Simulation summary

We ran PBE+D3(BJ) on Ga6BAs3Sb4 (R3m) and found that its cell volume (hexagonal axes, 42 atoms) is 1046 Å³ and its volume per atom is 24.90 Å³.
When Ni$_5$Pt$_3$ (P2/m) is calculated with r²SCAN, the volume of the conventional unit cell is 100.9 Å³, the number of atoms in the cell is 8 and the volume per atom is 12.61 Å³.
We ran r²SCAN on La$_2$MoO$_6$ (C2/c) and found that its cell volume V (72 atoms) is 1063 Å³ and its volume per atom is 14.77 Å³.
When GeBi2Se2Te2 (I-4m2) is calculated with GGA-PBE, the unit cell volume is 445.2 Å³, the number of atoms in the cell is 14 and the volume per atom is 31.80 Å³.
We ran MACE-MPA-0 (machine-learned potential) on Ta$_2$NbC$_3$ (P$\bar{3}$m1) and found that its volume of the unit cell (Z = 1) is 67.64 Å³ and its volume per atom is 11.27 Å³.
When Sc5Mg2Ir2Au (P4/mbm) is calculated with r²SCAN, the cell volume (Z = 2) is 421.0 Å³.
We ran PET-OMat-S (machine-learned potential) on Pb$_5$ZnSe$_6$ (C2/m) and found that its unit cell volume (Z = 2) is 680.1 Å³.
When LaPdGa$_2$Si (Imm2) is calculated with optB86b-vdW, the cell volume is 188.8 Å³ and the number of formula units Z is 2.
When LaYSc$_2$O$_6$ (P4/mmm) is calculated with GGA-PBE, the conventional cell volume (10 atoms) is 132.2 Å³ and the volume per atom is 13.22 Å³.
We ran r²SCAN on molybdenum trioxide (P6$_3$) and found that its unit-cell volume (8 atoms) is 97.80 Å³.
We ran PET-OMat-S (machine-learned potential) on SnSi$_2$Ge$_3$ (Cc) and found that its volume of the conventional unit cell (Z = 4) is 581.4 Å³.
We ran DFT-LDA on Cu$_2$AsCl (P$\bar{6}$m2) and found that its unit-cell volume is 217.1 Å³ and its number of atoms in the cell is 12.